Ag2Ga5 in C2/m by r²SCAN -> Ag 4d orbital occupancy per atom 9.7, mean energy of the filled silver 4d states measured from the Fermi level -5.50 eV, Ga 4s orbital occupancy per atom 1.2, mean energy of the filled gallium 4s states measured from the Fermi level -5.95 eV, Ga 4p orbital occupancy per atom 2.0, mean energy of the filled gallium 4p states measured from the Fermi level -4.17 eV
tetragonal Zr2TiRu5B2 in P4/mbm, No. 127 by r²SCAN -> B 2p orbital occupancy per atom 2.4, mean energy of the filled boron 2p states measured from the Fermi level -3.97 eV
La3Pd4Si4 in Immm by r²SCAN -> Si 3p orbital occupancy per atom 2.9, mean energy of the filled silicon 3p states measured from the Fermi level -2.79 eV
Ti4CON2 in P2/m by r²SCAN -> Ti 3d orbital occupancy per atom 2.5, mean energy of the filled titanium 3d states measured from the Fermi level -3.85 eV, C 2p orbital occupancy per atom 3.4, mean energy of the filled carbon 2p states measured from the Fermi level -4.00 eV, O 2p orbital occupancy per atom 5.0, mean energy of the filled oxygen 2p states measured from the Fermi level -6.88 eV
orthorhombic HgH in Fddd, No. 70 by r2SCAN+rVV10 -> Hg 5d orbital occupancy per atom 10, mean energy of the filled mercury 5d states measured from the Fermi level -6.59 eV, H 1s orbital occupancy per atom 1.0, mean energy of the filled hydrogen 1s states measured from the Fermi level -7.05 eV
NpBr6Cl in C2/m by r2SCAN+rVV10 -> Np 6d orbital occupancy per atom 2.4, Np 5f orbital occupancy per atom 3.9, Np 5f-band center vs. VBM (occupied states) -1.16 eV, Br 4p orbital occupancy per atom 5.1, Br 4p-band center vs. VBM (occupied states) -1.74 eV, Cl 3p orbital occupancy per atom 5.2
Sr6Ca2Mn3Fe5O24 in P2 by r2SCAN+U -> Mn 3d orbital occupancy per atom 4.8, mean energy of the filled manganese 3d states measured from the Fermi level -4.14 eV, Fe 3d orbital occupancy per atom 5.6, mean energy of the filled iron 3d states measured from the Fermi level -5.93 eV, O 2p orbital occupancy per atom 5.1, mean energy of the filled oxygen 2p states measured from the Fermi level -2.54 eV
rhombohedral Sc4Rh2Zn in R-3m, No. 166 by r²SCAN -> Sc 3d orbital occupancy per atom 1.9, mean energy of the filled scandium 3d states measured from the Fermi level -1.91 eV, Rh 4d orbital occupancy per atom 8.5, mean energy of the filled rhodium 4d states measured from the Fermi level -2.83 eV, Zn 3d orbital occupancy per atom 9.9, mean energy of the filled zinc 3d states measured from the Fermi level -7.40 eV
monoclinic Ca2MnAl2Si3O13 in P21/m, No. 11 by r2SCAN+U -> Mn 3d orbital occupancy per atom 4.7, Mn 3d-band center vs. VBM (occupied states) -5.77 eV, Al 3p orbital occupancy per atom 0.7, Al 3p-band center vs. VBM (occupied states) -4.75 eV, Si 3p orbital occupancy per atom 0.9, Si 3p-band center vs. VBM (occupied states) -5.46 eV
HfIr3Ga2 in P4/mmm by r²SCAN -> Ga 4p orbital occupancy per atom 2.2, mean energy of the filled gallium 4p states measured from the Fermi level -5.08 eV
La3Ag3Au2 in P-62m by r²SCAN -> Au 5d orbital occupancy per atom 9.5, mean energy of the filled gold 5d states measured from the Fermi level -5.20 eV
tetragonal BaPrMn2O5 in P4/mmm, No. 123 by r2SCAN+U -> O 2p orbital occupancy per atom 5.1, mean energy of the filled oxygen 2p states measured from the Fermi level -3.81 eV
TaNb2S6 in C2/m by r2SCAN+rVV10 -> Ta 5d orbital occupancy per atom 3.6, Nb 4d orbital occupancy per atom 4.0, S 3p orbital occupancy per atom 4.4, mean energy of the filled sulfur 3p states measured from the Fermi level -3.66 eV
Tl6PoO12 in R-3 by r²SCAN -> O 2p orbital occupancy per atom 4.9, mean energy of the filled oxygen 2p states measured from the Fermi level -2.00 eV
Eu3Ni13B2 in P6/mmm by r²SCAN -> Eu 5d orbital occupancy per atom 2.2, mean energy of the filled europium 5d states measured from the Fermi level -3.04 eV, Eu 4f orbital occupancy per atom 6.7, mean energy of the filled europium 4f states measured from the Fermi level -0.41 eV, Ni 3d orbital occupancy per atom 8.8, mean energy of the filled nickel 3d states measured from the Fermi level -2.01 eV
triclinic AuGe12Si16P3 in P1, No. 1 by r²SCAN -> Au 5d orbital occupancy per atom 9.5, Au 5d-band center vs. VBM (occupied states) -4.99 eV, Ge 4s orbital occupancy per atom 1.3, Ge 4s-band center vs. VBM (occupied states) -9.69 eV, Ge 4p orbital occupancy per atom 2.7, Ge 4p-band center vs. VBM (occupied states) -4.18 eV